DFT results

1. Ti₃Te (Pm3̄m, cubic): r²SCAN unit cell volume 70.33 Å³, number of atoms in the cell 4
2. ScBiS3 (P21/m): r²SCAN cell volume V (Z = 2) 259.6 Å³
3. TiHfTe₄ (Imm2, orthorhombic): PET-OMat-S (machine-learned potential) volume of the conventional unit cell 367.0 Å³, number of formula units Z 2, volume per atom 30.58 Å³
4. ordered Mg₀.₅Zn₀.₅O (R3̄m, rhombohedral): LDA unit cell volume (hexagonal axes, 12 atoms) 110.6 Å³